1. corundum-type Lu2S3: r2SCAN maximum phonon wavenumber 343 cm-1, phonon band centre 183 cm-1, equivalent Debye temperature for the first phonon frequency moment 351 K, maximum phonon gap width Δω_max 44 cm-1, zero-point energy 34.0 meV per atom, constant-volume specific heat capacity at 298 K 0.259 kJ/(kg K); vs experiment: Debye temperature = 266 K (ε, Al2O3 structure)
2. Ba4Sb2O9 (P6_3/m, No. 176): r2SCAN maximum phonon wavenumber 728 cm-1
3. gadolinium chloride (Gd2Cl3) (C2/m, No. 12): r²SCAN+rVV10 (remark: may be too low, without LO-TO splitting) maximum phonon wavenumber 252 cm-1
4. TaCu3Te2Se2 (Cmm2, No. 35): r²SCAN+rVV10 maximum phonon wavenumber 279 cm-1, highest Γ-point LO phonon wavenumber 279 cm-1, phonon band centre 143 cm-1, equivalent Debye temperature for the first phonon frequency moment 275 K, maximum phonon gap width Δω_max 31 cm-1, zero-point energy 26.6 meV per atom
5. Ca4SbNTe (Cmcm, No. 63): r²SCAN+rVV10 maximum phonon wavenumber 488 cm-1, phonon band centre 185 cm-1, equivalent Debye temperature for the first phonon frequency moment 355 K, maximum phonon gap width Δω_max 0 cm-1, zero-point energy 34.4 meV per atom, constant-volume specific heat capacity at 298 K 0.379 kJ/(kg K)
6. ZnC4N2S4O8F12 (P21/c): r²SCAN+rVV10 maximum phonon wavenumber 1379 cm-1, highest Γ-point LO phonon wavenumber 1379 cm-1, phonon band centre 534 cm-1, equivalent Debye temperature for the first phonon frequency moment 1024 K, maximum phonon gap width Δω_max 208 cm-1, zero-point energy 99.3 meV per atom
7. potassium iron sulfide (KFe2S3) (Cmcm, No. 63): r2SCAN maximum phonon wavenumber 418 cm-1, highest Γ-point LO phonon wavenumber 415 cm-1, phonon band centre 200 cm-1, equivalent Debye temperature for the first phonon frequency moment 384 K, maximum phonon gap width Δω_max 72 cm-1, zero-point energy 37.2 meV per atom
8. strontium silver platinum oxide (Sr2AgPtO6) (P2_1/c, No. 14): r2SCAN (remark: may be too low, without LO-TO splitting) maximum phonon wavenumber 577 cm-1
9. lanthanum zinc platinum oxide (La2ZnPtO6) (R-3, No. 148): r2SCAN maximum phonon wavenumber 675 cm-1, highest Γ-point LO phonon wavenumber 664 cm-1, phonon band centre 297 cm-1, equivalent Debye temperature for the first phonon frequency moment 571 K, maximum phonon gap width Δω_max 45 cm-1, zero-point energy 55.3 meV per atom
10. LiBC2O4F2·2H2O (P2_1/c, No. 14): r²SCAN+rVV10 maximum phonon wavenumber 3787 cm-1, highest Γ-point LO phonon wavenumber 3787 cm-1, phonon band centre 852 cm-1, equivalent Debye temperature for the first phonon frequency moment 1634 K, maximum phonon gap width Δω_max 1683 cm-1, zero-point energy 158.4 meV per atom
11. Cs3Na2SnP3 (Cmce): r²SCAN+rVV10 maximum phonon wavenumber 313 cm-1, highest Γ-point LO phonon wavenumber 313 cm-1, phonon band centre 139 cm-1, equivalent Debye temperature for the first phonon frequency moment 266 K, maximum phonon gap width Δω_max 7 cm-1, zero-point energy 25.8 meV per atom
12. intermetallic Nb2Ru3Sn2 (R3m, No. 160): r2SCAN maximum phonon wavenumber 283 cm-1, highest Γ-point LO phonon wavenumber 283 cm-1, phonon band centre 176 cm-1, equivalent Debye temperature for the first phonon frequency moment 337 K, maximum phonon gap width Δω_max 0 cm-1, zero-point energy 32.7 meV per atom
13. BaYCuS3 (Cmcm): r2SCAN maximum phonon wavenumber 333 cm-1, highest Γ-point LO phonon wavenumber 333 cm-1, phonon band centre 173 cm-1, equivalent Debye temperature for the first phonon frequency moment 333 K, maximum phonon gap width Δω_max 14 cm-1, zero-point energy 32.3 meV per atom
14. sodium manganese oxide (NaMnO2) (Pmmn, No. 59): r²SCAN+U maximum phonon wavenumber 696 cm-1, highest Γ-point LO phonon wavenumber 696 cm-1, phonon band centre 337 cm-1, equivalent Debye temperature for the first phonon frequency moment 647 K, maximum phonon gap width Δω_max 0 cm-1, zero-point energy 62.7 meV per atom
15. cubic Lu2Ge2O7: r2SCAN maximum phonon wavenumber 808 cm-1, phonon band centre 385 cm-1, equivalent Debye temperature for the first phonon frequency moment 738 K, maximum phonon gap width Δω_max 27 cm-1, zero-point energy 71.6 meV per atom, constant-volume specific heat capacity at 298 K 0.333 kJ/(kg K)